First-principles data

[r2SCAN meta-GGA] Li2OsVO6 (space group R3): total spin moment = 0.00 μB per formula unit